Simulation summary

In2LuAlSe2S4 (P1) by r2SCAN+SOC => unit cell volume (Z = 1) 224.1 Å³
hexagonal Ba$_2$NiPtSb$_2$ (#187) by WC => unit cell volume 169.2 Å³, number of formula units Z 1
CaCu5-type Co$_5$Y by PBEsol => unit cell volume 78.63 Å³, number of formula units Z 1
tetragonal HgMgTe$_4$Zn$_2$ (#121) by SevenNet-l3i5 (machine-learned potential) => unit cell volume 520.5 Å³, number of formula units Z 2
rhombohedral AlAs$_6$Ga$_5$ (#146) by PET-OMat-S (machine-learned potential) => unit cell volume (hexagonal axes) 855.6 Å³, number of formula units Z 3, volume per atom 23.77 Å³
hexagonal ErMgPd (#189) by r2SCAN => unit cell volume 188.7 Å³, number of formula units Z 3
orthorhombic F$_4$Nb$_7$O$_{28}$PTa$_4$ (#35) by HSE06 => unit cell volume (Z = 2) 1062 Å³
MnWN2 (Pbcm) by r2SCAN => unit cell volume (16 atoms) 162.4 Å³